Calculated properties

Compound  Space group  System  Method  Longest distance from Hg to its first shell of neighbours [Å]  Strain normal to the (100) plane [%]
ordered Mg₀.₄Cd₀.₄Hg₀.₂Te  Imm2, #44  -1.6% (100) biaxial strain  DFT (r2SCAN)  2.840  1.497